r2SCAN predicts that U4FeGa12 (space group Im-3m) has a volume of the conventional unit cell (34 atoms) of 631.0 Å³.
r2SCAN predicts that L21 Ni2HfAl has a volume of the conventional unit cell of 219.7 Å³ and a number of atoms in the cell of 16.
PET-MAD-S 1.6 (machine-learned potential) gives hexagonal Ti6NbAlC4 (space group P-6m2, No. 187) a volume of the conventional unit cell (12 atoms) of 155.0 Å³.
r2SCAN+rVV10 predicts that monoclinic Sr2CuPdO4 (space group P21/m, No. 11) has a volume of the conventional unit cell (Z = 2) of 232.0 Å³ and a volume per atom of 14.50 Å³.
r2SCAN predicts that FePdSe4 (space group P-1) has a volume of the conventional unit cell of 432.0 Å³ and a number of atoms in the cell of 24.
r2SCAN+D3(BJ)-ATM gives tetragonal Mg4SiGeO8 (space group I-4, No. 82) a volume of the conventional unit cell of 323.1 Å³ and a number of formula units Z of 2.
SOGGA predicts that trigonal EuMn2P2 (space group P-3m1, No. 164) has a volume of the conventional unit cell (5 atoms) of 80.62 Å³.
r2SCAN+rVV10 predicts that V4CrCo (space group P4/mmm) has a volume of the conventional unit cell of 73.16 Å³, a number of formula units Z of 1 and a volume per atom of 12.19 Å³.
r2SCAN gives hexagonal Ba3Sr3InGa2 (space group P-62m, No. 189) a volume of the conventional unit cell of 365.5 Å³, a number of formula units Z of 1 and a volume per atom of 40.61 Å³.
HSE06 predicts that tetragonal VMnRu2 (space group P4/mmm, No. 123) has a volume of the conventional unit cell of 54.05 Å³, a number of formula units Z of 1 and a volume per atom of 13.51 Å³.
HSE06 predicts that Gd7CoSc8O16 (space group R-3m) has a volume of the conventional unit cell (hexagonal axes, Z = 3) of 1630 Å³ and a volume per atom of 16.98 Å³.
LDA predicts that tetragonal MgCdSn2P4 (space group I-4, No. 82) has a volume of the conventional unit cell of 387.1 Å³ and a number of formula units Z of 2.
HSE06 gives monoclinic InYTe2 (space group Cm, No. 8) a volume of the conventional unit cell (Z = 2) of 276.6 Å³.
PBEsol predicts that orthorhombic W2MoSi6 (space group C222, No. 21) has a volume of the conventional unit cell of 239.9 Å³ and a number of atoms in the cell of 18.
r2SCAN+D3(BJ)-ATM predicts that SrCaSSe (space group R3m) has a volume of the conventional unit cell (hexagonal axes) of 317.3 Å³ and a number of formula units Z of 3.
HISS+SOC gives orthorhombic TiPt3Li2 (space group Cmmm, No. 65) a volume of the conventional unit cell of 162.7 Å³ and a number of formula units Z of 2.
PBEsol predicts that tetragonal BaGeAs2 (space group I-42d, No. 122) has a volume of the conventional unit cell (16 atoms) of 442.8 Å³ and a volume per atom of 27.68 Å³.
r2SCAN+SOC predicts that WTiC2 (space group P-6) has a volume of the conventional unit cell (12 atoms) of 134.4 Å³.
PBE predicts that zinc-blende InAs (space group F-43m) has a volume of the conventional unit cell (8 atoms) of 237.0 Å³.
PET-OMAD-S (machine-learned potential) predicts that rhombohedral aluminum (Al) (space group R-3m, No. 166) has a volume of the conventional unit cell (hexagonal axes) of 830.9 Å³ and a number of atoms in the cell of 36.
PET-OMat-S (machine-learned potential) predicts that InGa2Al3P6 (space group P3m1) has a volume of the conventional unit cell (12 atoms) of 261.0 Å³.
rev-vdW-DF2 predicts that orthorhombic PdTe4 (space group Pmna, No. 53) has a volume of the conventional unit cell (Z = 2) of 280.8 Å³.
r2SCAN predicts that Pd2As3Se (space group P21) has a volume of the conventional unit cell of 225.2 Å³ and a number of formula units Z of 2.
r2SCAN predicts that KNaSn2Br6 (space group R3) has a volume of the conventional unit cell (hexagonal axes) of 1069 Å³ and a number of atoms in the cell of 30.
SevenNet-0 (machine-learned potential) gives trigonal HfPd3Al2 (space group P-3m1, No. 164) a volume of the conventional unit cell of 192.3 Å³ and a number of atoms in the cell of 12.
BLYP predicts that WMo (space group P21/m) has a volume of the conventional unit cell of 66.40 Å³, a number of atoms in the cell of 4 and a volume per atom of 16.60 Å³.
r2SCAN+rVV10 gives CdZn3Sb8 (space group P21) a volume of the conventional unit cell of 762.2 Å³ and a number of formula units Z of 2.
PBEsol predicts that CsCl-type RuSi (space group Pm-3m) has a volume of the conventional unit cell of 24.64 Å³ and a number of formula units Z of 1.
PBEsol predicts that hexagonal V4ZnGeC2 (space group P-6m2, No. 187) has a volume of the conventional unit cell (8 atoms) of 92.77 Å³ and a volume per atom of 11.60 Å³.
PBEsol predicts that Na6S5O (space group P3) has a volume of the conventional unit cell (12 atoms) of 257.8 Å³ and a volume per atom of 21.48 Å³.
r2SCAN+rVV10 gives orthorhombic BSI (space group Pca21, No. 29) a volume of the conventional unit cell (12 atoms) of 264.7 Å³ and a volume per atom of 22.06 Å³.
PBEsol gives sphalerite (zinc sulfide) a volume of the conventional unit cell of 153.5 Å³ and a number of atoms in the cell of 8.